DFT results

According to OFR2, CuIn3P2Se2 (space group P-4m2) has a volume of the conventional unit cell (8 atoms) of 198.5 Å³.
At the r2SCAN0 level, rock-salt YbSe (space group Fm-3m) shows a conventional cell volume of 209.7 Å³ and a number of formula units Z of 4.
According to HISS, Hg2Mg3SSe4 (space group R3m) has a unit cell volume (hexagonal axes) of 794.9 Å³ and a number of formula units Z of 3.
At the PBEsol level, Ge2Pt (space group Pnnm) shows a conventional cell volume (Z = 2) of 104.6 Å³ and a volume per atom of 17.44 Å³.
At the r2SCAN level, Ga2GeLa6 (space group P-62m) shows a volume of the conventional unit cell of 277.0 Å³, a number of formula units Z of 1 and a volume per atom of 30.78 Å³.
According to HSE06, LaSe2 (space group P21/c) has a unit cell volume (12 atoms) of 313.3 Å³ and a volume per atom of 26.11 Å³.
At the PET-OMat-S (machine-learned potential) level, AlGaO4Zn (space group R3m) shows a volume of the unit cell (hexagonal axes, 21 atoms) of 224.5 Å³ and a volume per atom of 10.69 Å³.
According to HSE06, Ir2PtZr (space group P4/mmm) has a cell volume V (Z = 1) of 62.01 Å³ and a volume per atom of 15.50 Å³.
According to optB88-vdW, CdS5Se3Zn7 (space group P3m1) has a cell volume V of 357.6 Å³ and a number of formula units Z of 1.
At the PBE level, ST12 Si shows a volume of the unit cell (12 atoms) of 220.2 Å³.
At the r2SCAN level, KBa3VSb4 (space group P-43n) shows a cell volume of 2883 Å³, a number of atoms in the cell of 72 and a volume per atom of 40.04 Å³.
According to r2SCAN, Mn3Fe3Cu2 (space group Pmmm) has a cell volume of 100.6 Å³, a number of atoms in the cell of 8 and a volume per atom of 12.57 Å³.
According to r2SCAN, Al4As7Ga3 (space group R3m) has a conventional cell volume (hexagonal axes, Z = 3) of 958.9 Å³.
According to PBEsol, Al3AsInSb3 (space group R3m) has a unit-cell volume (hexagonal axes) of 693.2 Å³, a number of formula units Z of 3 and a volume per atom of 28.88 Å³.
According to r2SCAN, BGa (space group P-1) has a unit cell volume of 975.6 Å³ and a number of atoms in the cell of 72.
At the r2SCAN+rVV10 level, AuS2Sb (space group P-1) shows a cell volume of 203.9 Å³ and a number of atoms in the cell of 8.
At the r2SCAN level, C6ClS2Sc6Ta3 (space group P-3m1) shows a volume of the unit cell of 244.8 Å³ and a number of atoms in the cell of 18.
According to r2SCAN, O2Tb2Te (space group I4/mmm) has a conventional cell volume (Z = 2) of 193.4 Å³ and a volume per atom of 19.34 Å³.
At the PET-MAD-S 1.6 (machine-learned potential) level, ordered Sn0.5Ge1.5C5 (space group R3m) shows a conventional cell volume (hexagonal axes) of 406.1 Å³, a number of atoms in the cell of 42 and a volume per atom of 9.669 Å³.
According to PBEsol, AgCuSc2Se4 (space group I-42m) has a unit cell volume of 399.0 Å³ and a number of atoms in the cell of 16.
According to r2SCAN, HgPb4Se4Te (space group I4/m) has a unit cell volume (Z = 2) of 587.8 Å³.
At the r2SCAN level, Au3Ga (space group Pm-3m) shows a unit cell volume of 68.70 Å³, a number of formula units Z of 1 and a volume per atom of 17.17 Å³.
According to PBE+D3, CGeTi2 MAX phase has a volume of the conventional unit cell (8 atoms) of 103.6 Å³ and a volume per atom of 12.95 Å³.
At the MACE-MPA-0 (machine-learned potential) level, Co2CuRu (space group I-4m2) shows a unit-cell volume of 96.15 Å³ and a number of atoms in the cell of 8.
At the TPSS level, Ge2Ta (space group I4/mcm) shows a cell volume (12 atoms) of 216.4 Å³.
According to r2SCAN, RuSc2Zn2 (space group I4/mmm) has a conventional cell volume of 169.4 Å³ and a number of atoms in the cell of 10.
According to PBEsol, In3Al5P6Sb2 (space group R3m) has a volume of the unit cell (hexagonal axes, 48 atoms) of 1161 Å³ and a volume per atom of 24.19 Å³.
At the PET-OMat-S (machine-learned potential) level, CoFePt2 (space group Pmmm) shows a unit cell volume of 52.42 Å³ and a number of atoms in the cell of 4.
At the r2SCAN level, F5LiMg2 (space group Pmn21) shows a unit cell volume of 169.3 Å³ and a number of formula units Z of 2.
According to r2SCAN, Ge4Nb3U2 (space group Pnma) has a unit-cell volume of 689.0 Å³, a number of formula units Z of 4 and a volume per atom of 19.14 Å³.
According to PET-OMAD-S (machine-learned potential), B2 IrY has a unit cell volume of 38.73 Å³, a number of formula units Z of 1 and a volume per atom of 19.36 Å³.
According to PBE, B2NiV (space group Pmma) has a unit cell volume of 69.44 Å³, a number of atoms in the cell of 8 and a volume per atom of 8.680 Å³.